Computed values

## Cu3Ti2 (space group P4/nmm, no. 129)
r2SCAN results
shortest Cu–Cu distance: 2.53 Å
nearest-neighbour bond length d(Ti–Cu): 2.60 Å

## BiSnLa4Se2 (space group P2/m, no. 10)
r2SCAN+rVV10 results
Se 4p orbital occupancy per atom: 4.5
occupied Se 4p band centre relative to E_F: -4.12 eV

## ZrO2(210) [Pca21]/ZnO(11-20) [P63mc] stack
r2SCAN+rVV10 results
separation work: 1.51 J/m^2
shortest film–substrate distance: 1.97 Å
interfacial dipole energy: 0.303 eV

## OsErB4 (space group Pbam, no. 55)
r2SCAN results
C11: 527 GPa
C12: 119 GPa
C13: 121 GPa
C22: 526 GPa
C23: 122 GPa
C33: 482 GPa

## a-Sb0.41Se0.59
r2SCAN+rVV10 results
remark: a learned potential made the glass
volumetric mass density: 5.23 g/cc

## monoclinic barium bismuth oxide (space group C2/m, no. 12), +3% biaxial strain in (001), no Poisson relaxation
LDA results
remark: doubtful: the gap is so narrow that the bands may be crossed or inverted
calculated VBM–CBM gap: 0.06 eV

## SrPd4O8 (space group R-3m)
r2SCAN results
crystal density: 5.421 g/cc
average nearest-neighbor distance: 2.081 Å
unit-cell parameter a: 6.200 Å
lattice parameter c: 17.70 Å
⟨d_NN⟩ (Pd site, 6-fold coordination): 2.062 Å

## Ga3InS6 (space group Pc, no. 7)
r2SCAN+rVV10 results
magnetic moment: 0.00 Bohr magnetons per atom

## InIr2Sc6 (space group Immm, no. 71)
r2SCAN results
CIE L*: 76
a* coordinate in CIELAB color space: 1
b* value: 4
C*_ab: 4

## AgKSe (space group P4/nmm, no. 129), n-type carriers
r2SCAN + spin-orbit coupling results
remark: The undoped crystal's own electrons and holes change the coefficient by 10 μV/K or more up to 10¹⁸ per cm³ at 900 K, and the second set's often at heavier doping and lower temperature too. Those values hang on the gap, and on giving electrons and holes the same relaxation time. r2SCAN usually makes a gap too narrow. HSE06 gives these bands a gap of 1.34 eV
maximum PF/τ at room temperature: 1.7 ×10¹⁰ W/(m K² s)
maximum PF/τ at 600 K: 4.8 ×10¹⁰ W/(m K² s)
maximum PF/τ at 900 K: 8.7 ×10¹⁰ W/(m K² s)

## La2Ni4Ge3Sb (space group P4mm)
r2SCAN results
D(E_F) with spin-orbit interaction: 0.68 per eV per atom

## SnZnMgSe4 (space group I-4, no. 82), p-type carriers
r2SCAN + spin-orbit coupling results
thermoelectric power at 900 K and a carrier density of 1e+18 cm⁻³: 726 uV/K
thermoelectric power at 900 K and a carrier density of 1e+19 cm⁻³: 528 uV/K
thermoelectric power at 900 K and a carrier density of 1e+20 cm⁻³: 334 uV/K
thermoelectric power at 900 K and a carrier density of 1e+21 cm⁻³: 162 uV/K

## GaPdV2 (space group P4/mmm, no. 123)
r2SCAN results
interband contribution to ε_2 at 0.5 eV: 59
interband contribution to ε_2 at 0.75 eV: 38
interband contribution to ε_2 at 1 eV: 23
interband contribution to ε_2 at 1.25 eV: 18
interband contribution to ε_2 at 1.5 eV: 19
interband contribution to ε_2 at 2 eV: 20

## C9H6O7Sr (space group P-1, no. 2)
r2SCAN+rVV10 results
nearest-neighbour bond length d(H–O): 0.99 Å
nearest-neighbour bond length d(H–C): 1.08 Å
nearest-neighbour bond length d(C–O): 1.23 Å
shortest C–C distance: 1.38 Å
nearest-neighbour bond length d(Sr–O): 2.50 Å

## ScHf2Al9 (space group P4/mmm)
r2SCAN results
interband contribution to ε_2 at 0.5 eV: 57
interband contribution to ε_2 at 0.75 eV: 48
interband contribution to ε_2 at 1 eV: 26
interband contribution to ε_2 at 1.25 eV: 18
interband contribution to ε_2 at 1.5 eV: 14
interband contribution to ε_2 at 2 eV: 15

## Nb6ZnSn (space group Cmmm)
r2SCAN results
interband contribution to ε_2 at 3 eV: 21
interband contribution to ε_2 at 5 eV: 10

## CuP4N7 (space group Pmn21, no. 31)
r2SCAN results
upper bound on the polarization switching barrier: 332 meV per atom
upper bound on the polar well depth: 282 meV per atom
intrinsic coercive field E_c (upper bound): 114 MV/cm
energy of the nonpolar reference structure relative to the polar phase: 332 meV per atom

## KRb3Br4 (space group Pm-3m, no. 221)
r2SCAN+rVV10 results
hull distance: 9 meV per atom
atomisation energy per atom: 3.14 eV atom⁻¹
crystal density: 3.28 g/cc

## R-3m RbDyO2(0001) on P-6m2 InSe(0001)
r2SCAN+rVV10 results
separation work: 0.293 J/m^2
shortest film–substrate distance: 3.63 Å

## NiOBr (space group P4/nmm, no. 129)
r2SCAN results
average spin moment per Ni atom including induced moments: 1.81 Bohr magnetons

## clinopyroxene ZnCaGe2O6 (space group C2/c, no. 15), Eu_Ca center, at the defect's most favorable μ limit
r2SCAN with HSE06 band edges results
charge-state +1 formation energy (E_F at the VB maximum): -2.69 eV
charge-state 0 formation energy (E_F at the VB maximum): 0.31 eV
charge-state -1 formation energy (E_F at the VB maximum): 5.12 eV

## MnMg2Se3 (space group Imm2, no. 44), 300 K
r2SCAN+rVV10 results
median mean free path of heat-carrying phonons: 150 nm
v_median of heat-carrying phonons: 2.3 km s⁻¹
median phonon lifetime (heat-carrying modes): 61 ps

## MoCu2Se4 (space group P-42m, no. 111), H_i center
HSE06 results
remark: further charges may be stable
E(0/+) - E_VBM: 0.61 eV
E_CBM - E(0/+): 0.74 eV

## TiMn2O6 (space group P-31m), (10-10) surface, 4.1 Å film
PBEsol+SOC results
remark: not the ground state
largest atomic spin magnetic moment: 2.718 Bohr magnetons
magnitude of the largest atomic orbital magnetic moment: 0.025 Bohr magnetons

## BaO3 (space group Aea2, no. 41)
r2SCAN results
largest phonon frequency in the Brillouin zone: 916 cm^-1
⟨ω_ph⟩: 305 cm^-1
Debye temperature from the first moment of the phonon density of states: 586 K
maximum phonon gap: 190 cm^-1
zero-point vibrational energy (ZPVE): 56.8 meV per atom
isochoric specific heat capacity (298 K): 0.434 kJ/(kg K)

## InCo2Sm (space group Pmma, no. 51), neutral V_In center, at the In-rich extreme
r2SCAN results
formation energy of the unrelaxed defect: 1.85 eV
change in total magnetization ΔM (4f moments not counted): 0.5 Bohr magnetons

## Mg9CaSr2 (space group R-3m, no. 166)
r2SCAN results
C11: 52.6 GPa
C12: 19.7 GPa
C13: 15.9 GPa
C33: 61.3 GPa
C44: 17.8 GPa
C14: 1.7 GPa

## NiLi2Cl5 (space group Cmcm, no. 63)
r2SCAN+U+rVV10 results
hull distance: 124 meV per atom
crystal density: 2.54 g/cc

## bilayer with MoSeTe on top of WSSe
r2SCAN+rVV10 results
E_b: 17.6 meV Å⁻²
interlayer distance: 3.78 Å
interface dipole potential step: -0.0389 eV

## TlHF3 (space group C2/c, no. 15)
HSE06 results
calculated smallest valence-to-conduction band separation at the same k-point: 2.71 eV
calculated band gap with SOC: 2.66 eV
calculated E_g^dir (with SOC): 2.71 eV

## Ga2PtLa (space group Cmmm, no. 65)
HSEsol results
calculated VBM–CBM gap: 0.00 eV

## Nb5Si4 (space group P41212, no. 92)
r2SCAN results
mean formation energy of a set of vacancies: 0.98 eV